K2Mg2Te3 (space group Cmme), Li on Mg's site
functional: the study of a defect (r2SCAN, along one configuration coordinate)
room-temperature width of the acceptor's emission band: 0.37 eV
defect's Huang-Rhys factor: 19.5

PaAlPb2O6 (space group R3, No. 146), O-site N
functional: DFT (r2SCAN)
room-temperature width of the acceptor's emission band: 0.53 eV
defect's Huang-Rhys factor: 15.5